Calculated properties

According to r2SCAN, Zr5Fe4Co in P4/mmm has an energy above the ground-state hull of 97 meV/atom, a cohesive energy per atom of 5.27 eV per atom, an electronic density of states at the Fermi level N(EF) of 0.51 per eV per atom, a γ_bare of 11.9 mJ/(mol K²) and a theoretical density of 7.57 g cm⁻³.
According to r2SCAN, CoRh4Al5 in P4/mmm has an energy above the ground-state hull of 2 meV/atom, a cohesive energy per atom of 5.48 eV per atom, an electronic density of states at the Fermi level N(EF) of 0.21 per eV per atom, a γ_bare of 5.0 mJ/(mol K²) and a theoretical density of 7.82 g cm⁻³.
At the r2SCAN level, Cr2MnFeAl2 in P4mm shows an energy above the ground-state hull of 133 meV/atom, a cohesive energy per atom of 3.75 eV per atom, an electronic density of states at the Fermi level N(EF) of 0.44 per eV per atom, a γ_bare of 6.18 mJ/(mol K²) and a theoretical density of 5.44 g cm⁻³.
According to r2SCAN, Mn2CrAl in P4/mmm has an energy above the ground-state hull of 46 meV/atom, a cohesive energy per atom of 3.51 eV per atom, an electronic density of states at the Fermi level N(EF) of 0.72 per eV per atom, a γ_bare of 6.76 mJ/(mol K²) and a theoretical density of 5.48 g cm⁻³.
According to r2SCAN, La2Rh4PtSn3 in P-4m2 has an energy above the ground-state hull of 98 meV/atom, a cohesive energy per atom of 5.26 eV per atom, an electronic density of states at the Fermi level N(EF) of 0.59 per eV per atom, a γ_bare of 13.9 mJ/(mol K²), a theoretical density of 9.74 g cm⁻³ and a ΔEf with SOC of -0.742 eV per atom.
According to r2SCAN, TiMo2NiP4 in P-3m1 has an energy above the ground-state hull of 21 meV/atom, a cohesive energy per atom of 5.07 eV per atom, an electronic density of states at the Fermi level N(EF) of 0.40 per eV per atom, a γ_bare of 7.60 mJ/(mol K²) and a theoretical density of 6.21 g cm⁻³.
At the r²SCAN+rVV10 level, Ba4ZnBi4 in P42/nmc shows an energy above the ground-state hull of 93 meV/atom, a cohesive energy per atom of 3.23 eV per atom, an electronic density of states at the Fermi level N(EF) of 0.77 per eV per atom, a γ_bare of 16.29 mJ/(mol K²), a theoretical density of 6.55 g cm⁻³ and a ΔEf with SOC of -0.966 eV per atom.
According to r2SCAN, SrAg3Al3 in P21/m has an energy above the ground-state hull of 108 meV/atom, a cohesive energy per atom of 3.18 eV per atom, an electronic density of states at the Fermi level N(EF) of 0.27 per eV per atom, a γ_bare of 4.48 mJ/(mol K²) and a theoretical density of 5.68 g cm⁻³.
According to r2SCAN, cementite-type Cr3C has an energy above the ground-state hull of 113 meV/atom, a cohesive energy per atom of 4.41 eV per atom, an electronic density of states at the Fermi level N(EF) of 0.60 per eV per atom, a γ_bare of 5.68 mJ/(mol K²) and a theoretical density of 7.16 g cm⁻³.
At the r²SCAN+rVV10 level, Y2Te in C2/m shows an energy above the ground-state hull of 41 meV/atom, a cohesive energy per atom of 4.76 eV per atom, an electronic density of states at the Fermi level N(EF) of 0.63 per eV per atom, a γ_bare of 4.41 mJ/(mol K²), a theoretical density of 5.80 g cm⁻³ and a ΔEf with SOC of -1.024 eV per atom.
At the r2SCAN level, La6AgSi2 in Immm shows an energy above the ground-state hull of 31 meV/atom, a cohesive energy per atom of 4.41 eV per atom, an electronic density of states at the Fermi level N(EF) of 0.95 per eV per atom, a γ_bare of 20.25 mJ/(mol K²) and a theoretical density of 5.93 g cm⁻³.
According to r2SCAN, Pd7SnP2Te2 in I4/mmm has an energy above the ground-state hull of 38 meV/atom, a cohesive energy per atom of 4.06 eV per atom, an electronic density of states at the Fermi level N(EF) of 0.32 per eV per atom, a γ_bare of 9.0 mJ/(mol K²), a theoretical density of 8.80 g cm⁻³ and a ΔEf with SOC of -0.445 eV per atom.
At the r2SCAN level, RhPdGe in F-43m shows an energy above the ground-state hull of 23 meV/atom, a cohesive energy per atom of 4.96 eV per atom, an electronic density of states at the Fermi level N(EF) of 0.42 per eV per atom, a γ_bare of 2.94 mJ/(mol K²) and a theoretical density of 9.88 g cm⁻³.
At the r2SCAN level, ordered Sr0.75Ca0.25Zn2 in R3m shows an energy above the ground-state hull of 78 meV/atom, a cohesive energy per atom of 1.79 eV per atom, an electronic density of states at the Fermi level N(EF) of 0.60 per eV per atom, a γ_bare of 4.23 mJ/(mol K²) and a theoretical density of 5.28 g cm⁻³.
According to r2SCAN, Ba3Cu3Zn8 in Immm has an energy above the ground-state hull of 72 meV/atom, a cohesive energy per atom of 2.25 eV per atom, an electronic density of states at the Fermi level N(EF) of 0.51 per eV per atom, a γ_bare of 16.8 mJ/(mol K²) and a theoretical density of 6.10 g cm⁻³.
At the r2SCAN level, HfPdGe in P21/m shows an energy above the ground-state hull of 0.0 meV/atom, a cohesive energy per atom of 5.64 eV per atom, an electronic density of states at the Fermi level N(EF) of 0.21 per eV per atom, a γ_bare of 1.50 mJ/(mol K²), a theoretical density of 11.8 g cm⁻³ and a ΔEf with SOC of -0.853 eV per atom.
At the r2SCAN level, CoPd2Pt5 in I4/mmm shows an energy above the ground-state hull of 0.0 meV/atom, a cohesive energy per atom of 5.26 eV per atom, an electronic density of states at the Fermi level N(EF) of 1.06 per eV per atom, a γ_bare of 20.00 mJ/(mol K²), a theoretical density of 17.5 g cm⁻³ and a ΔEf with SOC of -0.088 eV per atom.
At the r2SCAN level, Mg4NiAg2 in R-3m shows an energy above the ground-state hull of 83 meV/atom, a cohesive energy per atom of 2.55 eV per atom, an electronic density of states at the Fermi level N(EF) of 0.38 per eV per atom, a γ_bare of 6.30 mJ/(mol K²) and a theoretical density of 4.76 g cm⁻³.
According to r2SCAN, Tl4NpF10 in C2/m has an energy above the ground-state hull of 105 meV/atom, a cohesive energy per atom of 4.01 eV per atom, an electronic density of states at the Fermi level N(EF) of 0.10 per eV per atom, a γ_bare of 3.6 mJ/(mol K²), a theoretical density of 7.82 g cm⁻³ and a ΔEf with SOC of -2.532 eV per atom.
According to r²SCAN+U, EuMnFeCmO6 in F-43m has an energy above the ground-state hull of 107 meV/atom, an electronic density of states at the Fermi level N(EF) of 0.20 per eV per atom, a γ_bare of 0.58 ×10⁻⁴ k_B/K per atom, a theoretical density of 8.91 g cm⁻³, a total magnetization of 8 μB per formula unit and a ΔEf with SOC of -2.603 eV per atom.
According to r2SCAN, CaRh2Si in P6_3/mmc has an energy above the ground-state hull of 0.0 meV/atom, a cohesive energy per atom of 5.27 eV per atom, an electronic density of states at the Fermi level N(EF) of 0.48 per eV per atom, a γ_bare of 4.52 mJ/(mol K²) and a theoretical density of 6.82 g cm⁻³.
At the r2SCAN level, Y4Pd12Ga in Im-3m shows an energy above the ground-state hull of 0.0 meV/atom, a cohesive energy per atom of 4.94 eV per atom, an electronic density of states at the Fermi level N(EF) of 0.13 per eV per atom, a γ_bare of 5.4 mJ/(mol K²) and a theoretical density of 9.57 g cm⁻³.
At the r2SCAN level, Ti3Nb2Mo in P21/m shows an energy above the ground-state hull of 23 meV/atom, a cohesive energy per atom of 5.45 eV per atom, an electronic density of states at the Fermi level N(EF) of 1.07 per eV per atom, a γ_bare of 15.12 mJ/(mol K²) and a theoretical density of 6.93 g cm⁻³.
At the r2SCAN level, La3Rh3Ga8 in C2/m shows an energy above the ground-state hull of 77 meV/atom, a cohesive energy per atom of 4.39 eV per atom, an electronic density of states at the Fermi level N(EF) of 0.33 per eV per atom, a γ_bare of 10.8 mJ/(mol K²) and a theoretical density of 7.92 g cm⁻³.
According to r²SCAN+U+rVV10, CsV2I8 in P-1 has an energy above the ground-state hull of 108 meV/atom, an electronic density of states at the Fermi level N(EF) of 0.58 per eV per atom, a γ_bare of 15.0 mJ/(mol K²), a theoretical density of 4.48 g cm⁻³ and a ΔEf with SOC of -0.655 eV per atom.
At the r2SCAN level, ZnSbF6 in R-3 shows an energy above the ground-state hull of 126 meV/atom, a cohesive energy per atom of 3.56 eV per atom, an electronic density of states at the Fermi level N(EF) of 0.30 per eV per atom, a γ_bare of 5.60 mJ/(mol K²), a theoretical density of 4.33 g cm⁻³ and a ΔEf with SOC of -2.390 eV per atom.
At the r2SCAN level, La2Pd4SnP3 in P-4m2 shows an energy above the ground-state hull of 111 meV/atom, a cohesive energy per atom of 4.75 eV per atom, an electronic density of states at the Fermi level N(EF) of 0.40 per eV per atom, a γ_bare of 9.4 mJ/(mol K²), a theoretical density of 7.95 g cm⁻³ and a ΔEf with SOC of -0.982 eV per atom.
At the r2SCAN level, Ti5MnIr6 in P2/m shows an energy above the ground-state hull of 7 meV/atom, a cohesive energy per atom of 6.67 eV per atom, an electronic density of states at the Fermi level N(EF) of 0.65 per eV per atom, a γ_bare of 18.5 mJ/(mol K²), a theoretical density of 13.59 g cm⁻³ and a ΔEf with SOC of -0.883 eV per atom.
According to r2SCAN, CaMnRuP2 in I-4m2 has an energy above the ground-state hull of 101 meV/atom, a cohesive energy per atom of 4.58 eV per atom, an electronic density of states at the Fermi level N(EF) of 0.39 per eV per atom, a γ_bare of 4.55 mJ/(mol K²) and a theoretical density of 5.46 g cm⁻³.
At the r²SCAN+rVV10 level, SrLa6Te8 in Fm-3m shows an energy above the ground-state hull of 16 meV/atom, a cohesive energy per atom of 5.02 eV per atom, an electronic density of states at the Fermi level N(EF) of 0.35 per eV per atom, a γ_bare of 12.2 mJ/(mol K²), a theoretical density of 6.00 g cm⁻³ and a ΔEf with SOC of -1.860 eV per atom.
According to r2SCAN, Y5Ni6 in Cmmm has an energy above the ground-state hull of 7 meV/atom, a cohesive energy per atom of 4.78 eV per atom, an electronic density of states at the Fermi level N(EF) of 0.71 per eV per atom, a γ_bare of 18.4 mJ/(mol K²) and a theoretical density of 6.24 g cm⁻³.
According to r²SCAN+rVV10, MgBi2 in Cmcm has an energy above the ground-state hull of 137 meV/atom, a cohesive energy per atom of 2.34 eV per atom, an electronic density of states at the Fermi level N(EF) of 0.46 per eV per atom, a γ_bare of 3.24 mJ/(mol K²), a theoretical density of 8.76 g cm⁻³ and a ΔEf with SOC of -0.024 eV per atom.